{"compound": "Sm3TaO7", "space_group": "Cmcm", "method": "r2SCAN", "depth of the self-trapped electron's level [eV]": 1.98, "electron self-trapping energy [eV]": 0.83}